| crystal | symmetry | method | remark | result |
|---|---|---|---|---|
| CeCrO6Ti | P4_2nm | r2SCAN+U shifted to the HSE06 gap | - | computed excess of the optical onset over the energy gap 0.10 eV; direct absorption onset at α = 10 μm⁻¹ 1.96 eV; direct optical absorption coefficient α at λ = 589 nm 18 per μm; ideal solar cell efficiency η (thickness L = 0.5 μm, direct absorption) 25.8 % |
| TaVRu | I4mm | r²SCAN | - | spectral reflectance R(λ) at 450 nm 60 %; spectral reflectance R(λ) at 550 nm 59 %; spectral reflectance R(λ) at 633 nm 57 %; spectral reflectance R(λ) at 650 nm 56 % |
| La3In7 | Cmmm | r²SCAN | - | ⟨q_Bader⟩(La) 1.18 e; ⟨q_Bader⟩(In) -0.50 e |
| a-Se-Te-Si (20.5 at.% Te and 18 at.% Si, balance Se) | - | HSE06 | a learned potential made the glass | computed E_g excluding tail states 2.077 eV |